DFT results

r2SCAN+D3(BJ) gives tetragonal magnesium metatitanate (MgTiO3) (P4mm, No. 99) a cell volume V (5 atoms) of 61.01 Å³.
r2SCAN predicts that orthorhombic In2NiY (Cmcm, No. 63) has a unit-cell volume (Z = 4) of 329.4 Å³ and a volume per atom of 20.59 Å³.
PBEsol predicts that ReTiSe4 (Cmmm) has a conventional cell volume (Z = 2) of 250.7 Å³.
r2SCAN+rVV10 predicts that Rb3U2Cl9 (R-3c) has a volume of the unit cell (hexagonal axes, 84 atoms) of 2601 Å³.
PET-OMAD-S+D3(BJ) (machine-learned potential) gives triclinic C10H6N2Se2 (P-1, No. 2) a unit cell volume (40 atoms) of 466.0 Å³.
r2SCAN predicts that orthorhombic AlPu2Si2 (Immm, No. 71) has a unit-cell volume of 205.9 Å³ and a number of formula units Z of 2.
PBEsol gives cubic AlH6LiRb2 (Fm-3m, No. 225) a cell volume V of 506.7 Å³ and a number of formula units Z of 4.
PBEsol gives CsWSO6 (P312) a unit-cell volume of 142.1 Å³, a number of atoms in the cell of 9 and a volume per atom of 15.79 Å³.
r2SCAN gives trigonal AgS2Sc (P-3m1, No. 164) a conventional cell volume (4 atoms) of 77.11 Å³.
PBEsol gives IrCoSi4 (R-3m) a unit cell volume (hexagonal axes, Z = 3) of 249.2 Å³.
r2SCAN+rVV10 predicts that monoclinic Te6TiZr2 (C2/m, No. 12) has a cell volume V (18 atoms) of 535.3 Å³.
r2SCAN predicts that monoclinic Co2Fe2Li3O8 (C2/m, No. 12) has a volume of the unit cell (30 atoms) of 265.2 Å³.